formula  symmetry  system  theory  result
monoclinic Co3O6Tl  C2/m  -  r2SCAN+U  B0 140 GPa
orthorhombic CaO7Ti3  Pnma  -  r2SCAN  EFG Vzz (Ca) -3.38 ×10²¹ V/m²; calcium electric field gradient (EFG) asymmetry parameter 0.44; modulus of the calcium nuclear quadrupole coupling e²Qq/h 3.34 MHz; highest-frequency Ca NQR line 0.701 MHz
orthorhombic Cd5Rh2  Pbam  neutral Ar interstitial, supercell of 28 atoms  HSE06  N(E) within ~0.4 eV of EF 0.285 states/eV per atom
R-3m KPrS2(10-14)/I4/mmm Ca4P2O(110)  -  -  r2SCAN+rVV10  ideal work of separation (W_sep) 0.49 J m-2; closest atomic contact across the interface 2.70 Å; dipole potential step across the interface 0.69 eV